Calculated properties

compound	space group	theory	result
AlC2Nb3	P63/mmc	DFT (PBEsol)	cell volume V (Z = 2) 158.4 Å³
dititanium carbide	P-3m1	SevenNet-0 (machine-learned potential)	volume of the unit cell 39.77 Å³; number of formula units Z 1
O6SiSnZn2	R3	DFT (PBE)	unit-cell volume (hexagonal axes) 305.4 Å³; number of atoms in the cell 30
Ga4HgP4Te	R3m	DFT (PBEsol)	cell volume V (hexagonal axes) 671.5 Å³; number of formula units Z 3
AlCr4CuS8	F-43m	MACE-MPA-0 (machine-learned potential)	conventional cell volume 986.4 Å³; number of formula units Z 4
NaTi3P4	R-3m	r2SCAN meta-GGA	conventional cell volume (hexagonal axes, 24 atoms) 414.0 Å³
Ag6F12Sc	R-3	r2SCAN+rVV10	unit cell volume (hexagonal axes, Z = 3) 822.5 Å³
barium thioaluminate	I422	r2SCAN+rVV10	unit cell volume (Z = 2) 353.1 Å³
HfN5Zr4	I4/m	LAK	volume of the unit cell 245.3 Å³; number of formula units Z 2
LaPd2As2	Fmmm	PET-OMAD-S (machine-learned potential)	unit cell volume 381.5 Å³; number of atoms in the cell 20
AgHg2InSe3S	Cm	HISS+SOC	unit cell volume (16 atoms) 437.1 Å³
AgIn	P-3m1	PET-OMAD-S (machine-learned potential)	unit cell volume (Z = 2) 81.75 Å³